Simulation summary

compound & symmetry & case & theory & energy relative to the unstrained cell [meV/atom] & mean in-plane stress, positive in tension [GPa] \\
\hline
Mg3N2 & P63/mmc & +3% biaxial strain in the (0001) plane, other dimensions held & r²SCAN & 20.40 & 8.291 \\